DFT results

Hf2PtS6 (hafnium platinum sulfide) (C2/m, No. 12), under an applied pressure of 6 GPa by HISS -> calculated Eg 1.69 eV
Li2EuSiSe4 (I-42m, No. 121) by r2SCAN meta-GGA -> Eu quadrupolar coupling magnitude 63.2 MHz, Eu NQR frequency ν_NQR (highest line) 19.0 MHz, silicon electric field gradient (Vzz) 0.36 ×10²¹ V/m², Si-site field-gradient asymmetry parameter 0.00, selenium electric field gradient (Vzz) 26.0 ×10²¹ V/m², Se-site field-gradient asymmetry parameter 0.20